Computed values

Formula	Space group	Theory	Result
ScAuAl2	Cmcm	DFT-r2SCAN	C44 54.2 GPa; C55 89.2 GPa; C66 59.2 GPa
Cu2TiTe3	#12	DFT-r2SCAN	C44 29.4 GPa; C55 23.7 GPa; C66 23.9 GPa; C15 13.0 GPa; C25 5.9 GPa; C35 6.5 GPa
MnFeTi(PO4)3	#161	r²SCAN+U	C11 244 GPa; C12 111 GPa; C13 91.4 GPa; C33 209 GPa; C44 53.4 GPa; C14 -2.0 GPa
alpha-LiUO2(PO4)	P-1	DFT-r2SCAN	C45 2.8 GPa; C46 -3.8 GPa; C56 -1.9 GPa
Ca5PdGa2	#140	DFT-r2SCAN	C11 43.3 GPa; C12 36.5 GPa; C13 30.7 GPa; C33 40.9 GPa; C44 16.0 GPa; C66 25.1 GPa
CaZn3F8	#8	DFT-r2SCAN	C11 111 GPa; C12 66.6 GPa; C13 48.3 GPa; C22 145 GPa; C23 53.2 GPa; C33 143 GPa
C6H13Cl2NO	#2	r²SCAN+rVV10	C45 -0.5 GPa; C46 -1.3 GPa; C56 0.4 GPa
Sr4Pt3Au	#25	DFT-r2SCAN	C11 73.5 GPa; C12 40.9 GPa; C13 33.5 GPa; C22 83.1 GPa; C23 46.6 GPa; C33 88.3 GPa
Ti2Mo2C3	#12	DFT-r2SCAN	C11 416 GPa; C12 138 GPa; C13 157 GPa; C22 448 GPa; C23 104 GPa; C33 521 GPa
BaZnSnS4	#43	r²SCAN+rVV10 and r²SCAN	C44 14.8 GPa; C55 25.5 GPa; C66 15.7 GPa
Ca6NbO8	#225	DFT-r2SCAN	C11 212 GPa; C12 59.7 GPa; C44 69.0 GPa
UOBr4	#87	r²SCAN+rVV10	C11 15.6 GPa; C12 11.1 GPa; C13 7.2 GPa; C33 180 GPa; C44 8.5 GPa; C66 10.1 GPa
orthorhombic YPdAl	-	DFT-r2SCAN	C11 140 GPa; C12 70.2 GPa; C13 86.4 GPa; C22 161 GPa; C23 87.0 GPa; C33 142 GPa
ScMgNiPt	F-43m	DFT-r2SCAN	C11 142 GPa; C12 116 GPa; C44 62.8 GPa
Cs2Pd3S4	#69	r²SCAN+rVV10	C11 67.6 GPa; C12 31.6 GPa; C13 15.5 GPa; C22 71.7 GPa; C23 17.7 GPa; C33 29.7 GPa
ScIr2	P63/mmc	DFT-r2SCAN	C11 425 GPa; C12 168 GPa; C13 139 GPa; C33 409 GPa; C44 42.7 GPa